r²SCAN+rVV10 gives triclinic C14H24AuKN2O6S2 in P-1 a single-crystal elastic constant C45 of -0.4 GPa, a single-crystal elastic constant C46 of 0.5 GPa and a single-crystal elastic constant C56 of 0.0 GPa.
r2SCAN gives ZnInRhO4 in Imma a single-crystal elastic constant C11 of 270 GPa, a single-crystal elastic constant C12 of 117 GPa, a single-crystal elastic constant C13 of 140 GPa, a single-crystal elastic constant C22 of 262 GPa, a single-crystal elastic constant C23 of 137 GPa and a single-crystal elastic constant C33 of 235 GPa.
r²SCAN+rVV10 gives monoclinic Sr6Te5Se in C2/m a single-crystal elastic constant C11 of 68.5 GPa, a single-crystal elastic constant C12 of 18.9 GPa, a single-crystal elastic constant C13 of 26.5 GPa, a single-crystal elastic constant C22 of 68.4 GPa, a single-crystal elastic constant C23 of 26.4 GPa and a single-crystal elastic constant C33 of 60.9 GPa.
r²SCAN+U gives monoclinic TiV3O8 in Cc a single-crystal elastic constant C11 of 247 GPa, a single-crystal elastic constant C12 of 110 GPa, a single-crystal elastic constant C13 of 152 GPa, a single-crystal elastic constant C22 of 248 GPa, a single-crystal elastic constant C23 of 122 GPa and a single-crystal elastic constant C33 of 266 GPa.
r2SCAN gives monoclinic CuTi2O5 in C2/c a single-crystal elastic constant C46 of 12.9 GPa.
r2SCAN gives monoclinic Rb3Ba2NpO6 in C2/m a single-crystal elastic constant C11 of 125 GPa, a single-crystal elastic constant C12 of 52.3 GPa, a single-crystal elastic constant C13 of 26.4 GPa, a single-crystal elastic constant C22 of 115 GPa, a single-crystal elastic constant C23 of 21.4 GPa and a single-crystal elastic constant C33 of 88.3 GPa.
r²SCAN+rVV10 gives Fe2P-type BaCl2 a single-crystal elastic constant C11 of 63.4 GPa, a single-crystal elastic constant C12 of 31.8 GPa, a single-crystal elastic constant C13 of 27.7 GPa, a single-crystal elastic constant C33 of 56.4 GPa and a single-crystal elastic constant C44 of 19.5 GPa.
r²SCAN+rVV10 gives tetragonal Ba2Se3 in I4_1md a single-crystal elastic constant C11 of 66.2 GPa, a single-crystal elastic constant C12 of 6.0 GPa, a single-crystal elastic constant C13 of 26.7 GPa, a single-crystal elastic constant C33 of 75.5 GPa, a single-crystal elastic constant C44 of 13.7 GPa and a single-crystal elastic constant C66 of 14.0 GPa.
r2SCAN gives monoclinic La8CoRuPt2 in P2/m a single-crystal elastic constant C44 of 4.1 GPa, a single-crystal elastic constant C55 of 15.6 GPa, a single-crystal elastic constant C66 of 20.2 GPa, a single-crystal elastic constant C15 of -8.4 GPa, a single-crystal elastic constant C25 of 0.9 GPa and a single-crystal elastic constant C35 of 0.8 GPa.
r2SCAN gives tetragonal Ca5Ag4Ga in P4/mmm a single-crystal elastic constant C11 of 61.8 GPa, a single-crystal elastic constant C12 of 30.8 GPa, a single-crystal elastic constant C13 of 31.0 GPa, a single-crystal elastic constant C33 of 58.0 GPa, a single-crystal elastic constant C44 of 23.2 GPa and a single-crystal elastic constant C66 of 25.2 GPa.
r2SCAN predicts that trigonal ScMgB in P-3m1 has a single-crystal elastic constant C11 of 213 GPa, a single-crystal elastic constant C12 of 30.6 GPa, a single-crystal elastic constant C13 of 22.0 GPa, a single-crystal elastic constant C33 of 134 GPa, a single-crystal elastic constant C44 of 36.0 GPa and a single-crystal elastic constant C14 of -18.6 GPa.
r2SCAN predicts that monoclinic Ba8Ga2Ge in C2/m has a single-crystal elastic constant C46 of 0.5 GPa.
r²SCAN+rVV10 predicts that monoclinic SrCu2F8 in C2/m has a single-crystal elastic constant C46 of 2.7 GPa.
r2SCAN gives monoclinic Ti5TaC5 in C2/m a single-crystal elastic constant C46 of 4.3 GPa.
r2SCAN gives trigonal Cu2ScGaO4 in P-3m1 a single-crystal elastic constant C11 of 227 GPa, a single-crystal elastic constant C12 of 84.8 GPa, a single-crystal elastic constant C13 of 107 GPa, a single-crystal elastic constant C33 of 450 GPa, a single-crystal elastic constant C44 of 25.4 GPa and a single-crystal elastic constant C14 of -3.4 GPa.
r²SCAN+rVV10 predicts that triclinic C12H10Cl2N2Zn in P-1 has a single-crystal elastic constant C24 of 2.1 GPa, a single-crystal elastic constant C25 of -2.7 GPa, a single-crystal elastic constant C26 of 2.1 GPa, a single-crystal elastic constant C34 of 0.0 GPa, a single-crystal elastic constant C35 of -2.0 GPa and a single-crystal elastic constant C36 of -1.6 GPa.
r²SCAN+rVV10 gives monoclinic Ba2GeS5 in Cm a single-crystal elastic constant C11 of 56.1 GPa, a single-crystal elastic constant C12 of 25.1 GPa, a single-crystal elastic constant C13 of 25.5 GPa, a single-crystal elastic constant C22 of 79.6 GPa, a single-crystal elastic constant C23 of 13.9 GPa and a single-crystal elastic constant C33 of 64.4 GPa.
r2SCAN gives hexagonal Ti4C3S in P6_3/mmc a single-crystal elastic constant C11 of 437 GPa, a single-crystal elastic constant C12 of 100 GPa, a single-crystal elastic constant C13 of 118 GPa, a single-crystal elastic constant C33 of 423 GPa and a single-crystal elastic constant C44 of 172 GPa.
r2SCAN gives orthorhombic ordered Sr0.5Ca0.5Ga2O4 in Imm2 a single-crystal elastic constant C44 of 40.6 GPa, a single-crystal elastic constant C55 of 36.9 GPa and a single-crystal elastic constant C66 of 36.6 GPa.
r²SCAN+rVV10 predicts that monoclinic Ba4PdCu in P2/m has a single-crystal elastic constant C46 of -2.1 GPa.
r²SCAN+U predicts that CoMn4O8 in R-3m has a single-crystal elastic constant C11 of 285 GPa, a single-crystal elastic constant C12 of 84.2 GPa, a single-crystal elastic constant C13 of 47.2 GPa, a single-crystal elastic constant C33 of 136 GPa, a single-crystal elastic constant C44 of 31.4 GPa and a single-crystal elastic constant C14 of 0.6 GPa.
r2SCAN predicts that tetragonal BeCN2 in I-4m2 has a single-crystal elastic constant C11 of 219 GPa, a single-crystal elastic constant C12 of 8.1 GPa, a single-crystal elastic constant C13 of 83.3 GPa, a single-crystal elastic constant C33 of 476 GPa, a single-crystal elastic constant C44 of 10.5 GPa and a single-crystal elastic constant C66 of 25.3 GPa.
r2SCAN predicts that orthorhombic Ba3Mg4Sn4 in Immm has a single-crystal elastic constant C44 of 28.8 GPa, a single-crystal elastic constant C55 of 31.1 GPa and a single-crystal elastic constant C66 of 37.4 GPa.
r2SCAN gives orthorhombic ordered Ba0.5Sr0.5CuAs2 in Amm2 a single-crystal elastic constant C44 of 44.5 GPa, a single-crystal elastic constant C55 of 28.1 GPa and a single-crystal elastic constant C66 of 19.7 GPa.